Simulation summary

DFT (PBEsol) gives BaNiGe [Cmce] a lowest optical phonon at the zone centre (negative if imaginary) of 32.75 cm⁻¹.
r2SCAN+rVV10 gives CaY2Te4 [No. 10] a hole mass (at 6° from a) of 0.42 m_e, a hole mass (along b) of 0.50 m_e and a hole mass (at 6° from the normal to the ab plane) of 0.91 m_e.
r2SCAN meta-GGA predicts that Sc3TiIn4 [No. 123] has a unscreened plasma energy of free electrons of 3.72 eV, a least unscreened plasma energy over polarisations of 2.36 eV, a lowest plasmon of 12.91 eV, a sunlight absorbed by an opaque piece of 48 %, a daylight through a 10 nm film of 27 % and a width of hyperbolic range of 0.00 eV.
r2SCAN meta-GGA predicts that a-B40Mo34W16Si10 (remark: a learned potential made the glass; this method failed its lab check) has a total thermal conductivity at 300 K of 4.76 W/(m K), an electronic thermal conductivity at 300 K of 4.21 W/(m K) and a vibrational thermal conductivity at 300 K of 0.55 W/(m K).
r2SCAN with HSE06 band edges predicts that S on O's site in Li2W2O7 [P-1] (site 2i at 0.08 0.71 0.87, in the growth that favours it most) (remark: further charges may be stable) has a formation energy with Fermi level at valence band top (charge +4) of -6.28 eV, a formation energy with Fermi level at valence band top (charge +3) of -4.30 eV, a formation energy with Fermi level at valence band top (charge +2) of -2.64 eV and a formation energy with Fermi level at valence band top (charge 0) of 1.08 eV.
r2SCAN meta-GGA gives TmNi2P2 [I4/mmm] a field gradient Vzz (Ni) of 1.16 ×10²¹ V/m², a field gradient's asymmetry (Ni) of 0.00, a quadrupole coupling size (Ni) of 4.53 MHz, a highest NQR line (Ni) of 2.26 MHz, a field gradient Vzz (P) of 5.94 ×10²¹ V/m² and a field gradient's asymmetry (P) of 0.00.
HSE06+D3(BJ) predicts that a 2D form of SnAsSe3 (two layers, turned 180°, Se over Se) has a calculated band gap of 0.00 eV.
r2SCAN meta-GGA gives NdAuSb [P63/mmc] a sunlight absorbed by an opaque piece of 48 %, a daylight through a 10 nm film of 20 %, a width of hyperbolic range of 0.00 eV and a mean interband ε2 from 800 to 2500 nm of 22.